First-principles data

tetragonal LaIrGe [I4₁md]
functional: r2SCAN
highest phonon energy: 31 meV

monoclinic CuGeSe₃ [P2₁/m]
functional: r²SCAN+rVV10
electrons per atom (filled shells, Cu 3d): 9.6
band centre from the Fermi level (filled shells, Cu 3d): -2.92 eV
electrons per atom (filled shells, Ge 4s): 1.3
band centre from the Fermi level (filled shells, Ge 4s): -10.31 eV
electrons per atom (filled shells, Ge 4p): 2.3
electrons per atom (filled shells, Se 4p): 4.5

rhombohedral NaLi₂Rh₃S₆ [R-3], -0.8% uniaxial strain parallel to [0001]
functional: mTASK
calculated band gap: 1.61 eV

monoclinic Co₈O₂(TeO₆)(AsO₄)₂ [P2₁/c]
functional: r²SCAN+U
field gradient Vzz (As): 5.15 ×10²¹ V/m²
field gradient's asymmetry (As): 0.37
quadrupole coupling size (As): 38.8 MHz
highest NQR line (As): 19.8 MHz
field gradient Vzz (Te): -2.32 ×10²¹ V/m²
field gradient's asymmetry (Te): 0.41

ScMn2Al4 [I4/mmm]
functional: PBEsol
bulk modulus: 116 GPa

Sr2NiPt4Sn3 [P-4m2]
functional: r2SCAN
electrons per atom (filled shells, Sn 5p): 3.0
band centre from the Fermi level (filled shells, Sn 5p): -3.39 eV

tetragonal Y₁₁In₆Ge₄ [I4/mmm], (110) facet, outermost layer half a plane of Ge, subsurface 2 In
functional: r2SCAN
tensile surface stress averaged over directions: 0.6 N/m

MoNiAs2 [P63/mmc]
functional: r2SCAN
bulk modulus: 169 GPa

orthorhombic Ag₈GaAl₄ [Amm2]
functional: r2SCAN
permittivity at 633 nm (ε1): -12
permittivity at 633 nm (ε2): 20

monoclinic K₇OI₄ [C2/m]
functional: r²SCAN+rVV10
energy of formation: -1.40 eV per atom

tetragonal Ga₂SnTe [I-42d]
functional: QSGW
calculated band gap: 0.82 eV

orthorhombic lead zirconate (100)/cubic barium oxide (100) heterointerface
functional: r²SCAN+rVV10 with HSE06 band edges
valence offset (film less substrate): -0.193 eV
conduction offset (film less substrate): 0.114 eV

LiYSn [Pnma]
functional: r2SCAN
states at Fermi level with spin-orbit coupling: 0.17 per eV per atom

orthorhombic V₁₂NiSi₃ [Pmmm]
functional: r2SCAN
density: 6.16 g/cm³

CrSeBr [C2/m], spins parallel
functional: HSE06
net moment: 1.00 μB per atom

Nb2V3Al [P63/mmc]
functional: r2SCAN
interband ε2 (0.5 eV): 93
interband ε2 (0.75 eV): 64
interband ε2 (1 eV): 54
interband ε2 (1.25 eV): 39
interband ε2 (1.5 eV): 31
interband ε2 (2 eV): 26

cubic CaYRu₄ [F-43m]
functional: r2SCAN
interband ε2 (0.5 eV): 50
interband ε2 (0.75 eV): 52
interband ε2 (1 eV): 54
interband ε2 (1.25 eV): 57
interband ε2 (1.5 eV): 53
interband ε2 (2 eV): 28

rhombohedral BiSb₃Te₆ [R3m]
functional: r²SCAN with spin–orbit coupling
remark: The undoped crystal's own electrons and holes change the coefficient by 10 μV/K or more up to 10¹⁹ per cm³ at 300 K, up to 10¹⁹ at 600 K and up to 10²⁰ at 900 K, and the second set's often at heavier doping and lower temperature too. Those values hang on the gap, and on giving electrons and holes the same relaxation time. r2SCAN usually makes a gap too narrow. HSE06 gives these bands a gap of 0.13 eV
undoped conductivity over relaxation time (a, 300 K): 0.52 ×10¹⁸ per Ω m s
undoped conductivity over relaxation time (a, 600 K): 3.1 ×10¹⁸ per Ω m s
undoped conductivity over relaxation time (a, 900 K): 6.8 ×10¹⁸ per Ω m s

amorphous zirconium-lanthanum-boron alloy (67 at.% Zr, 14 at.% La and 19 at.% B)
functional: r2SCAN
remark: a learned potential made the glass
density: 6.306 g/cm³
formation energy: -0.020 eV/atom

orthorhombic CrCoP [Pnma], double counting: fixed, kelvin: 600
functional: PBEsol+DMFT at 600 K with a fixed double counting
magnetic ions' share of the states at the poorer edge of the gap by DMFT, taken as 0 if there is no gap or a wide band sets it: 0.00 %

triclinic CsAuSn₁₅Te₁₅ [P1]
functional: r²SCAN+rVV10
energy of formation: -0.29 eV per atom

Fm-3m Cu(111) on I4/mmm TaNi2(110)
functional: r²SCAN+rVV10
work of separation: 4.18 J/m²
shortest distance across: 2.56 Å
contact potential: -0.0754 eV

Sc3Ru2RhGa3 [P-62m]
functional: r2SCAN
quadrupole coupling size (Ru): 58.4 MHz
highest NQR line (Ru): 17.5 MHz
field gradient Vzz (Rh): 8.84 ×10²¹ V/m²
field gradient's asymmetry (Rh): 0.00
field gradient Vzz (Ga): 5.41 ×10²¹ V/m²
field gradient's asymmetry (Ga): 0.13

trigonal ordered Ga₀.₆₂₅Al₀.₃₇₅Se₀.₆₂₅S₀.₃₇₅ [P3m1], pressurized to 4.5 GPa
functional: r²SCAN+D3(BJ)
change in volume: -9.470 %